KCu3S2 (C2/m) by PET-OMAD-S (machine-learned potential) → cell volume 412.3 Å³, number of atoms in the cell 24
lithium beryllium iodide (Li3Be2I7) (No. 5) by r²SCAN+rVV10 → unit cell volume 759.6 Å³, number of atoms in the cell 24
FeNi2 intermetallic (No. 71) by r2SCAN → unit cell volume (6 atoms) 65.52 Å³
lithium europium nitride (Li4EuN2) (No. 141) by r2SCAN → cell volume V (Z = 4) 370.7 Å³
zinc aluminum zirconium nitride (ZnAl4ZrN6) (No. 8) by r2SCAN → volume of the unit cell 273.1 Å³, number of atoms in the cell 24, volume per atom 11.38 Å³
thallium strontium iodide (TlSr5I5) (No. 12) by r²SCAN+rVV10 → volume of the unit cell (Z = 2) 942.7 Å³, volume per atom 42.85 Å³
Fe2Pt2Al intermetallic (No. 12) by EAM (force field) → volume of the unit cell (Z = 2) 133.2 Å³
ZnCu2Ag12 intermetallic (No. 71) by r2SCAN → cell volume 489.8 Å³, number of formula units Z 2
zinc cadmium selenide (ZnCdSe2) (No. 65) by PBEsol → conventional cell volume 423.7 Å³, number of formula units Z 4, volume per atom 26.48 Å³
rubidium lanthanum hafnium sulfide (RbLaHf2S6) (No. 123) by PBE → unit cell volume 242.7 Å³, number of formula units Z 1
potassium sodium lanthanum iodide (KNa2LaI6) (No. 146) by MACE-MPA-0 (machine-learned potential) → conventional cell volume (hexagonal axes) 1350 Å³, number of atoms in the cell 30, volume per atom 45.01 Å³
zirconium titanium hydride (ZrTi2H4) (No. 227) by r2SCAN → cell volume 536.5 Å³, number of atoms in the cell 56
CsNaO (P21/c) by r²SCAN+rVV10 → cell volume (Z = 4) 270.2 Å³
C-type lutetium pyrosilicate by r²SCAN+rVV10 → volume of the conventional unit cell (Z = 2) 273.6 Å³
KLaNb2O6 (I-42m) by PBEsol → cell volume V (Z = 2) 255.9 Å³
calcium palladium arsenide (CaPd2As2) (No. 139) by r²SCAN+rVV10 → unit cell volume 186.8 Å³, number of atoms in the cell 10
strontium calcium tin oxide (SrCaSn2O6) (No. 225) by MACE-MPA-0 (machine-learned potential) → volume of the unit cell 546.7 Å³, number of formula units Z 4
indium bismuth sulfide (InBiS4) (No. 13) by HISS → volume of the unit cell 291.0 Å³, number of formula units Z 2
TiPo (P63/mmc) by PBEsol → conventional cell volume (4 atoms) 90.21 Å³, volume per atom 22.55 Å³
iron platinum germanide (FePtGe2) (No. 4) by PET-OMat-S (machine-learned potential) → conventional cell volume (Z = 2) 118.4 Å³, volume per atom 14.80 Å³
B2CuMnO8 (No. 5) by PBE → volume of the conventional unit cell (24 atoms) 399.8 Å³, volume per atom 16.66 Å³
Y2SeI2 (R-3m) by r²SCAN+rVV10 → unit-cell volume (hexagonal axes) 468.6 Å³, number of formula units Z 3, volume per atom 31.24 Å³
La4MgCo (F-43m) by r2SCAN → cell volume V 2854 Å³, number of formula units Z 16
Ag3CuS2 (I41/amd) by revPBE → unit cell volume 994.6 Å³, number of formula units Z 8, volume per atom 20.72 Å³
Cu4S6SiSn (No. 8) by r²SCAN+D3(BJ) → conventional cell volume 440.9 Å³, number of atoms in the cell 24
scheelite-type lanthanum arsenate by HSE06 → unit cell volume (24 atoms) 318.6 Å³
diamond cubic tin by PBE → volume of the unit cell (8 atoms) 294.7 Å³
MgInSc2Ni intermetallic (No. 63) by BLYP → unit cell volume 416.4 Å³, number of atoms in the cell 20
SrPd2S3 (P41212) by r2SCAN → unit-cell volume 553.4 Å³, number of formula units Z 4
Hg30Be8SnTcSe40 (P1) by r²SCAN+rVV10 → unit-cell volume (80 atoms) 2079 Å³
B2 CoFe (Pm-3m) by PBE → volume of the conventional unit cell (Z = 1) 22.94 Å³, volume per atom 11.47 Å³
YFe4Al8 intermetallic (No. 139) by PBE → unit-cell volume 380.1 Å³, number of atoms in the cell 26